r²SCAN run on hexagonal BaZn(CO₃)F₂ [P6₃/m, #176] finished: net magnetization = 0.00 Bohr magnetons per atom
r²SCAN run on orthorhombic Mn₅Co₆Ge [Immm, #71], uniaxially strained by -1% along [001] finished: net magnetization = 1.75 Bohr magnetons per atom
r²SCAN run on monoclinic LiZnF₄ [P2₁/c, #14] finished: net magnetization = 0.17 Bohr magnetons per atom
vdW-DF3-opt2 run on tetragonal CeC2 [I4/mmm] finished: net magnetization = 0.00 Bohr magnetons per atom
r²SCAN-L run on CrF2 [P21/c] (remark: in its own antiferromagnetic order) finished: net magnetization = 0.00 Bohr magnetons per atom
r²SCAN run on Cs2NiF5 [P4/mmm], -1.2% uniaxial strain along [001] finished: net magnetization = 0.00 Bohr magnetons per atom
r²SCAN run on orthorhombic GdNi₅Si₃ [Pnma, #62] finished: net magnetization = 0.00 Bohr magnetons per atom
r²SCAN run on monoclinic Na₃Cr₂ZrS₆ [C2/m, #12] finished: net magnetization = 0.00 Bohr magnetons per atom
r²SCAN run on tetragonal Cs₂EuP₄O₁₂ [I4̄, #82] finished: net magnetization = 0.37 Bohr magnetons per atom
HSE run on monoclinic Cu₅SiO₄ [P2₁/c, #14] finished: net magnetization = 0.00 Bohr magnetons per atom
r²SCAN+U run on La2ZnMoO6 [P-1] finished: net magnetization = 0.00 Bohr magnetons per atom
r²SCAN+U+rVV10 run on CsFeI3 [C2/c] finished: net magnetization = 0.00 Bohr magnetons per atom
HSE run on Cd5TeS4 [I-4] finished: net magnetization = 0.00 Bohr magnetons per atom
r²SCAN run on hexagonal Sc₁₀Sb₃Te₃ [P6̄2m, #189] finished: net magnetization = 0.00 Bohr magnetons per atom
r²SCAN+U run on tetragonal LaCe(AsO₄)₂ [I4̄m2, #119] finished: net magnetization = 0.08 Bohr magnetons per atom
r²SCAN run on cubic Ba₁₂Zn₆Al [Im3̄, #204] finished: net magnetization = 0.05 Bohr magnetons per atom